| Compound | Space group | Case | Method | Remark | Lowest charge at which the defect is stable [e] |
|---|---|---|---|---|---|
| HfO4Zr | Pc | Sc_Hf-Mg_Hf, ordered alloy structure | DFT-HSE06 | shallow levels aren't counted | -3 |